DFT results

Si₁₇P₁₀S₃ (Pm) by r²SCAN -> volume of the conventional unit cell 678.9 Å³, number of formula units Z 1
C₁₇H₁₁ClO₂ (P2₁) by r2SCAN+rVV10 -> volume of the conventional unit cell (62 atoms) 639.8 Å³
Ba₆BiSb₂Br₃ (C2/m) by r²SCAN -> volume of the conventional unit cell 1034 Å³, number of atoms in the cell 24
Ca3ZnO (Pm-3m) by r2SCAN+rVV10 -> volume of the conventional unit cell 109.5 Å³, number of atoms in the cell 5, volume per atom 21.91 Å³